According to PET-OMat-S+D3(BJ) (machine-learned potential), the barium magnesium vanadium oxide Ba2MgV2O8 (space group R-3m, No. 166) has a unit cell volume (hexagonal axes) of 582.3 Å³ and a number of atoms in the cell of 39.
According to DFT (PBEsol), Nb5CN4 (space group R-3m) has a conventional cell volume (hexagonal axes) of 318.8 Å³, a number of atoms in the cell of 30 and a volume per atom of 10.63 Å³.
At the r2SCAN meta-GGA level, Cd3S2Se (space group Immm, No. 71) shows a cell volume of 254.0 Å³, a number of atoms in the cell of 12 and a volume per atom of 21.17 Å³.
According to MACE-MPA-0 (machine-learned potential), Ba2ZrSnO6 (space group P4/mmm) has a unit cell volume of 150.5 Å³ and a number of formula units Z of 1.
At the DFT (PBEsol) level, B2 PdMn (remark: not the ground state) shows a cell volume V of 29.00 Å³ and a number of atoms in the cell of 2.
At the r2SCAN meta-GGA level, the Y-Au-Cd compound Y2Au3Cd3 (space group R3m, No. 160) shows a unit-cell volume (hexagonal axes, Z = 3) of 509.3 Å³ and a volume per atom of 21.22 Å³.
According to r2SCAN meta-GGA, Heusler GdCu2In has a unit-cell volume (Z = 4) of 292.2 Å³.
At the MS2 level, TmPt2 (space group Fd-3m) shows a volume of the unit cell (Z = 8) of 426.7 Å³.
At the r2SCAN meta-GGA level, the Y-Pt-In compound Y2PtIn8 (space group P4/mmm, No. 123) shows a conventional cell volume of 261.7 Å³ and a number of formula units Z of 1.
According to r2SCAN meta-GGA, the actinium tantalum nitride Ac3Ta3N8 (space group P4/mbm, No. 127) has a cell volume V (Z = 2) of 413.6 Å³.
According to MACE-MPA-0 (machine-learned potential), NbMo2CrN4 (space group P3m1) has a volume of the unit cell (Z = 1) of 79.14 Å³.
At the r2SCAN+rVV10 level, SrAu2Sb2 (space group P21/m) shows a volume of the unit cell (10 atoms) of 253.6 Å³.
At the PBEsol+D3(BJ) level, Ca3STe2 (space group P6_3/mmc, No. 194) shows a unit cell volume (Z = 2) of 327.9 Å³ and a volume per atom of 27.33 Å³.
At the r2SCAN+rVV10 level, SiSe4 (space group P-4, No. 81) shows a unit cell volume (Z = 1) of 131.4 Å³.
At the revPBE level, FeAuNi2 (space group Pmma) shows a unit cell volume (8 atoms) of 107.4 Å³.
At the rVV10 level, C7H3F2P (space group P2_1/m, No. 11) shows a volume of the conventional unit cell (26 atoms) of 332.2 Å³ and a volume per atom of 12.78 Å³.
At the SevenNet-l3i5 (machine-learned potential) level, the hafnium palladium nickel germanide HfPd2NiGe2 (space group P-4m2, No. 115) shows a volume of the unit cell (6 atoms) of 95.32 Å³.
At the r2SCAN meta-GGA level, OsAlO4 (space group P21/c) (remark: doubtful) shows a unit-cell volume of 118.0 Å³ and a number of formula units Z of 2.
According to r2SCAN+rVV10, the yttrium copper sulfide YCu5S4 (space group C2/m, No. 12) has a unit cell volume (120 atoms) of 1946 Å³.
At the PET-MAD-S 1.6 (machine-learned potential) level, zincblende GaP shows a unit-cell volume of 161.8 Å³ and a number of atoms in the cell of 8.
According to r2SCAN meta-GGA, the Ta-Nb compound TaNb (space group Pm-3m, No. 221) has a unit-cell volume of 36.02 Å³ and a number of formula units Z of 1.
According to r2SCAN meta-GGA, La2OSeF2 (space group R-3m) has a unit cell volume (hexagonal axes) of 666.4 Å³ and a number of atoms in the cell of 36.
At the r2SCAN+SOC level, BaGa4Si3 (space group P4/mmm) shows a volume of the conventional unit cell (8 atoms) of 163.1 Å³.
According to r2SCAN+rVV10, the sodium barium protactinium sulfide Na2Ba3PaS6 (space group C2/m, No. 12) has a cell volume V (Z = 2) of 669.1 Å³.